r2SCAN+rVV10+SOC predicts that orthorhombic La2Pd2AlInGa4 in Pmm2 has a unit cell volume of 205.5 Å³ and a number of formula units Z of 1. r2SCAN+rVV10 predicts that triclinic HgCl in P-1 has a unit cell volume of 209.8 Å³ and a number of atoms in the cell of 8. PET-OMat-S (machine-learned potential) gives tetragonal TaVO4 in I4_1md a unit cell volume (24 atoms) of 276.9 Å³ and a volume per atom of 11.54 Å³. CHGNet 0.3.0 (machine-learned potential) gives rhombohedral ZrTiN2 in R-3m a unit cell volume (hexagonal axes) of 130.8 Å³ and a number of formula units Z of 3. GGA-PBEsol gives rocksalt SnTe a unit cell volume (8 atoms) of 247.2 Å³ and a volume per atom of 30.89 Å³. r2SCAN meta-GGA predicts that orthorhombic MgAg6Zn5 in Cmmm has a unit cell volume of 380.4 Å³, a number of formula units Z of 2 and a volume per atom of 15.85 Å³. r2SCAN meta-GGA gives orthorhombic CsSc2Zr2N5 in Cmmm a unit cell volume of 301.6 Å³ and a number of formula units Z of 2. revPBE+D3(BJ) gives fluorite-type AuAl2 a unit cell volume of 209.7 Å³ and a number of formula units Z of 4.